[DFT (PBEsol)] InGaNAs [No. 25]: cell volume V = 224.3 Å³, number of formula units Z = 3
[Stillinger-Weber (force field)] Zn3CdS2Se2 [Cm]: unit cell volume = 361.2 Å³, number of formula units Z = 2
[DFT (PBEsol)] Ni₃N₄ [No. 227]: conventional cell volume (56 atoms) = 490.0 Å³
[r²SCANh] Cs7Li4TlTa4O16 [P1]: unit cell volume (32 atoms) = 646.7 Å³
[vdW-DF-cx] monoclinic germanium monophosphide: cell volume V (Z = 12) = 480.5 Å³
[SevenNet-0 (machine-learned potential)] c-elemental silicon: unit cell volume = 163.1 Å³, number of atoms in the cell = 8
[r²SCAN+rVV10] KZnAs [I41md]: volume of the conventional unit cell = 292.7 Å³, number of formula units Z = 4, volume per atom = 24.39 Å³
[DFT (PBEsol)] CaYC₄ [No. 65]: unit cell volume (12 atoms) = 168.7 Å³
[PET-OMat-S (machine-learned potential)] Ni₂SbBr [No. 115]: unit cell volume (Z = 1) = 83.04 Å³, volume per atom = 20.76 Å³
[AM05] ZnTe (zinc telluride) [No. 194]: unit-cell volume (4 atoms) = 91.67 Å³
[HSE06 hybrid DFT] CsLiCdTe₂ [No. 119]: conventional cell volume = 345.6 Å³, number of formula units Z = 2
[r2SCAN meta-GGA] NaCaLuH₆ [No. 174]: volume of the conventional unit cell = 96.80 Å³, number of atoms in the cell = 9
[r²SCAN+rVV10] Ca₃CdSe₄ [No. 221]: unit-cell volume = 200.3 Å³, number of atoms in the cell = 8
[PET-MAD-S 1.6 (machine-learned potential)] Ca₃GeSe₄ [No. 221]: cell volume V (Z = 1) = 204.1 Å³, volume per atom = 25.51 Å³
[r2SCAN meta-GGA] Ca₄Au₅Ge₃ [No. 8]: cell volume V = 512.9 Å³, number of atoms in the cell = 24
[DFT (PBEsol)] sphalerite-type cadmium(II) telluride: conventional cell volume = 273.8 Å³, number of atoms in the cell = 8